Calculations on orthorhombic chromium(III) vanadate (Cmcm, orthorhombic) (start: r²SCAN) with spin-polarised G0W0 from r2SCAN (with PBEsol+U's spin-orbit coupling added) yield an Eg (r²SCAN+G₀W₀+SOC) of 3.10 eV, a conduction band edge spin splitting (r2SCAN+G0W0 with SOC) of 0.00 eV and an E(lowest empty d) − E_CBM (G₀W₀/r²SCAN + SOC) of 0.00 eV.
Calculations on Mg3NiO4 (Pm-3m) (start: r²SCAN) with spin-polarised G0W0 from r2SCAN (with r2SCAN+U's spin-orbit coupling added) yield an Eg (r²SCAN+G₀W₀+SOC) of 4.48 eV, a conduction band edge spin splitting (r2SCAN+G0W0 with SOC) of 0.00 eV and an E(lowest empty d) − E_CBM (G₀W₀/r²SCAN + SOC) of 0.00 eV.
Calculations on Y2CuMnO5 (yttrium copper manganese oxide) (Pmn21, orthorhombic) (start: r²SCAN) with spin-polarised G0W0 from r2SCAN (with r2SCAN+U's spin-orbit coupling added) yield an Eg (r²SCAN+G₀W₀+SOC) of 1.88 eV, a conduction band edge spin splitting (r2SCAN+G0W0 with SOC) of 0.00 eV and an E(lowest empty d) − E_CBM (G₀W₀/r²SCAN + SOC) of 0.00 eV.
Calculations on NaYMnWO6 (P21, monoclinic) (start: r²SCAN) with spin-polarised G0W0 from r2SCAN (with r2SCAN+U's spin-orbit coupling added) yield an Eg (r²SCAN+G₀W₀+SOC) of 3.14 eV, a conduction band edge spin splitting (r2SCAN+G0W0 with SOC) of 0.00 eV and an E(lowest empty d) − E_CBM (G₀W₀/r²SCAN + SOC) of 0.00 eV.